Within r2SCAN meta-GGA, CeZn2Ga2 (I4/mmm) is found to have an E_hull of 43 meV atom⁻¹, an atomisation energy per atom of 3.02 eV per atom, a total DOS at the Fermi energy of 0.42 per eV per atom, an unrenormalized Sommerfeld coefficient γ_0 of 5.00 mJ/(mol K²) and a theoretical density of 7.17 g/cm3. K2NaAlAs2 (Ibam) was studied in r2SCAN+rVV10, where its vibrational entropy at 50 K equals 24.6 J/(mol K), its vibrational entropy at 100 K equals 77.4 J/(mol K), its vibrational entropy at 200 K equals 159.6 J/(mol K), its vibrational entropy at 298 K equals 214.2 J/(mol K), its vibrational entropy at 600 K equals 316.2 J/(mol K) and its vibrational entropy at 1000 K equals 391.8 J/(mol K). EuF3 (Pnma) was studied in r2SCAN meta-GGA, where its constant-volume heat capacity (Cv, 50 K) equals 15.2 J/(mol K), its constant-volume heat capacity (Cv, 100 K) equals 43.6 J/(mol K), its constant-volume heat capacity (Cv, 200 K) equals 75.6 J/(mol K), its constant-volume heat capacity (Cv, 298 K) equals 87.2 J/(mol K), its constant-volume heat capacity (Cv, 600 K) equals 96.4 J/(mol K) and its constant-volume heat capacity (Cv, 1000 K) equals 98.4 J/(mol K). In experiments on it, the heat capacity is 98 J/(mol K). Within PET-MAD, harmonic, at constant volume, on a structure that the potential relaxed and DFT didn't, BaTiP2 (Pnma) is found to have a constant-volume heat capacity C_V at 298 K (MLIP, harmonic approximation) of 91.2 J/(mol K). Mg5InGa2 (Imm2) was studied in r2SCAN meta-GGA, where its E_hull equals 66 meV atom⁻¹, its atomisation energy per atom equals 2.17 eV per atom, its total DOS at the Fermi energy equals 0.37 per eV per atom, its unrenormalized Sommerfeld coefficient γ_0 equals 7.04 mJ/(mol K²) and its theoretical density equals 3.80 g/cm3. Within r2SCAN meta-GGA, MoCo8 (I4/mmm) is found to have an E_hull of 143 meV atom⁻¹, an atomisation energy per atom of 4.68 eV per atom, a total DOS at the Fermi energy of 0.98 per eV per atom, an unrenormalized Sommerfeld coefficient γ_0 of 20.79 mJ/(mol K²) and a theoretical density of 9.24 g/cm3. Ni5Ga2Al (Cmmm) was studied in r2SCAN meta-GGA, where its E_hull equals 13 meV atom⁻¹, its atomisation energy per atom equals 4.48 eV per atom, its total DOS at the Fermi energy equals 0.46 per eV per atom, its unrenormalized Sommerfeld coefficient γ_0 equals 8.64 mJ/(mol K²) and its theoretical density equals 8.35 g/cm3. ScZr5Ru4 (P4/mmm) was studied in r2SCAN meta-GGA, where its E_hull equals 54 meV atom⁻¹, its atomisation energy per atom equals 6.31 eV per atom, its total DOS at the Fermi energy equals 0.45 per eV per atom, its unrenormalized Sommerfeld coefficient γ_0 equals 10.6 mJ/(mol K²) and its theoretical density equals 8.06 g/cm3. Ti6CoZn5 (Immm) was studied in r2SCAN meta-GGA, where its E_hull equals 41 meV atom⁻¹, its atomisation energy per atom equals 3.59 eV per atom, its total DOS at the Fermi energy equals 0.42 per eV per atom, its unrenormalized Sommerfeld coefficient γ_0 equals 11.9 mJ/(mol K²) and its theoretical density equals 6.21 g/cm3. Cs2MoCl6 (Fm-3m) was studied in r2SCAN+U+rVV10, where its constant-volume heat capacity (Cv, 50 K) equals 96.3 J/(mol K), its constant-volume heat capacity (Cv, 100 K) equals 157.5 J/(mol K), its constant-volume heat capacity (Cv, 200 K) equals 200.7 J/(mol K), its constant-volume heat capacity (Cv, 298 K) equals 212.4 J/(mol K), its constant-volume heat capacity (Cv, 600 K) equals 221.4 J/(mol K) and its constant-volume heat capacity (Cv, 1000 K) equals 223.2 J/(mol K). Within r2SCAN meta-GGA, Sc3MgRu2 (P4/mmm) is found to have a constant-volume heat capacity (Cv, 50 K) of 30.0 J/(mol K), a constant-volume heat capacity (Cv, 100 K) of 87.0 J/(mol K), a constant-volume heat capacity (Cv, 200 K) of 128.4 J/(mol K), a constant-volume heat capacity (Cv, 298 K) of 139.2 J/(mol K), a constant-volume heat capacity (Cv, 600 K) of 147.0 J/(mol K) and a constant-volume heat capacity (Cv, 1000 K) of 148.8 J/(mol K). Within r2SCAN+rVV10, CaZrSb (I4/mmm) is found to have an E_hull of 72 meV atom⁻¹, an atomisation energy per atom of 4.54 eV per atom, a total DOS at the Fermi energy of 0.77 per eV per atom, an unrenormalized Sommerfeld coefficient γ_0 of 5.49 mJ/(mol K²), a theoretical density of 5.28 g/cm3 and a formation energy per atom including spin-orbit coupling of -0.876 eV per atom. Within r2SCAN meta-GGA, La6AuSn2 (P-62m) is found to have an E_hull of 14 meV atom⁻¹, an atomisation energy per atom of 4.42 eV per atom, a total DOS at the Fermi energy of 0.73 per eV per atom, an unrenormalized Sommerfeld coefficient γ_0 of 15.39 mJ/(mol K²), a theoretical density of 7.06 g/cm3 and a formation energy per atom including spin-orbit coupling of -0.709 eV per atom. Ir4Ni (I4/m) was studied in PBEsol+DMFT, where its Sommerfeld coefficient γ equals 17.785 mJ/(mol K²). Within r2SCAN meta-GGA, Ba3SSe2 (P-3m1) is found to have a lowest ω_opt(Γ) (< 0 if imaginary) of 60.90 cm-1, a mean linear expansion coefficient α at 300 K of 13.17 10⁻⁶/K, a basal-plane linear expansion coefficient α_⊥ at 300 K of 13.26 10⁻⁶/K, a linear expansion coefficient α_∥c at 300 K of 13.00 10⁻⁶/K, a Grüneisen γ(300 K) of 1.420 and a heat capacity C_p at 300 K of 148.44 J/(mol K). Hf2AuSi2 (P4/mbm) was studied in r2SCAN meta-GGA, where its E_hull equals 57 meV atom⁻¹, its atomisation energy per atom equals 5.75 eV per atom, its total DOS at the Fermi energy equals 0.38 per eV per atom, its unrenormalized Sommerfeld coefficient γ_0 equals 4.50 mJ/(mol K²), its theoretical density equals 12.04 g/cm3 and its formation energy per atom including spin-orbit coupling equals -0.666 eV per atom. Within PBEsol+DMFT, Ti2GeN (R-3m) is found to have a Sommerfeld coefficient γ of 6.492 mJ/(mol K²). Zr2Rh5Sn (Pbam) was studied in r2SCAN meta-GGA, where its E_hull equals 0.0 meV atom⁻¹, its atomisation energy per atom equals 6.12 eV per atom, its total DOS at the Fermi energy equals 0.44 per eV per atom, its unrenormalized Sommerfeld coefficient γ_0 equals 8.24 mJ/(mol K²), its theoretical density equals 10.59 g/cm3 and its formation energy per atom including spin-orbit coupling equals -0.881 eV per atom. La2Mn2O3Se2 (I4/mmm) was studied in r2SCAN meta-GGA, where its constant-volume heat capacity (Cv, 50 K) equals 63.0 J/(mol K), its constant-volume heat capacity (Cv, 100 K) equals 126.0 J/(mol K), its constant-volume heat capacity (Cv, 200 K) equals 180.9 J/(mol K), its constant-volume heat capacity (Cv, 298 K) equals 201.6 J/(mol K), its constant-volume heat capacity (Cv, 600 K) equals 217.8 J/(mol K) and its constant-volume heat capacity (Cv, 1000 K) equals 222.3 J/(mol K). Zr2NiGa3 (Cm) was studied in r2SCAN, harmonic, at constant volume, where its constant-volume heat capacity at 298 K (r2SCAN, harmonic approximation) equals 141.0 J/(mol K). Within r2SCAN meta-GGA, Ca2MgMoO6 (P2_1/c) is found to have a constant-volume heat capacity (Cv, 50 K) of 21 J/(mol K), a constant-volume heat capacity (Cv, 100 K) of 73 J/(mol K), a constant-volume heat capacity (Cv, 200 K) of 151 J/(mol K), a constant-volume heat capacity (Cv, 298 K) of 191 J/(mol K), a constant-volume heat capacity (Cv, 600 K) of 232 J/(mol K) and a constant-volume heat capacity (Cv, 1000 K) of 243 J/(mol K). Within PBEsol+DMFT, YNiSi (P-6m2) is found to have a Sommerfeld coefficient γ of 6.093 mJ/(mol K²). Within r2SCAN meta-GGA, Na2C2O4 (P2_1/c) is found to have a vibrational entropy at 50 K of 10.4 J/(mol K), a vibrational entropy at 100 K of 43.2 J/(mol K), a vibrational entropy at 200 K of 105.6 J/(mol K), a vibrational entropy at 298 K of 153.6 J/(mol K), a vibrational entropy at 600 K of 258.4 J/(mol K) and a vibrational entropy at 1000 K of 348.8 J/(mol K). MgCr2O4 (Fd-3m) was studied in r2SCAN+U, where its constant-volume heat capacity (Cv, 50 K) equals 6.3 J/(mol K), its constant-volume heat capacity (Cv, 100 K) equals 30.1 J/(mol K), its constant-volume heat capacity (Cv, 200 K) equals 88.2 J/(mol K), its constant-volume heat capacity (Cv, 298 K) equals 123.2 J/(mol K), its constant-volume heat capacity (Cv, 600 K) equals 158.9 J/(mol K) and its constant-volume heat capacity (Cv, 1000 K) equals 168.7 J/(mol K). In experiments on MgCr2O4 (Fd-3m), the heat capacity is 126.8 J/(mol K) (298 K). Within PBEsol+DMFT, VW3Se7Te (P3m1) is found to have a Sommerfeld coefficient γ of 15.82 mJ/(mol K²). Within r2SCAN meta-GGA, AgGaGeO4 (I-4) is found to have a vibrational entropy at 50 K of 22.4 J/(mol K), a vibrational entropy at 100 K of 58.1 J/(mol K), a vibrational entropy at 200 K of 119.0 J/(mol K), a vibrational entropy at 298 K of 168.0 J/(mol K), a vibrational entropy at 600 K of 270.9 J/(mol K) and a vibrational entropy at 1000 K of 355.6 J/(mol K). Within r2SCAN meta-GGA, La2MgPd4Zn3 (P-4m2) is found to have an E_hull of 42 meV atom⁻¹, an atomisation energy per atom of 3.71 eV per atom, a total DOS at the Fermi energy of 0.45 per eV per atom, an unrenormalized Sommerfeld coefficient γ_0 of 10.5 mJ/(mol K²) and a theoretical density of 7.78 g/cm3. amorphous Co35Fe30P23Si12 was studied in r2SCAN meta-GGA (remark: a learned potential made the glass), where its vibrational entropy (300 K) equals 3.15 k_B per atom and its ZPVE equals 44.6 meV atom⁻¹. SrC2-II (C2/c) was studied in r2SCAN meta-GGA, where its lowest ω_opt(Γ) (< 0 if imaginary) equals 65.17 cm-1, its mean linear expansion coefficient α at 300 K equals 14.83 10⁻⁶/K, its Grüneisen γ(300 K) equals 1.185, its heat capacity C_p at 300 K equals 62.55 J/(mol K) and its S(298.15 K) equals 82.92 J/(mol K). ScFe2Pt9 (P4/mmm) was studied in r2SCAN meta-GGA, where its E_hull equals 3 meV atom⁻¹, its atomisation energy per atom equals 5.94 eV per atom, its total DOS at the Fermi energy equals 0.66 per eV per atom, its unrenormalized Sommerfeld coefficient γ_0 equals 18.6 mJ/(mol K²), its theoretical density equals 17.6 g/cm3 and its formation energy per atom including spin-orbit coupling equals -0.545 eV per atom. Ti4Ni2P3 (Amm2) was studied in r2SCAN, harmonic, where its upper-to-lower edge frequency ratio of the lowest phonon band gap (r2SCAN, 1 if no gap) equals 1.04, its r2SCAN-calculated energy of zero-point motion equals 48.5 meV atom⁻¹ and its harmonic vibrational entropy at 298 K from r2SCAN equals 204.3 J/(mol K). Within r2SCAN+rVV10, SrLa2YSe4 (P2/m) is found to have an E_hull of 44 meV atom⁻¹, an atomisation energy per atom of 5.40 eV per atom, a total DOS at the Fermi energy of 0.48 per eV per atom, an unrenormalized Sommerfeld coefficient γ_0 of 8.96 mJ/(mol K²) and a theoretical density of 5.86 g/cm3.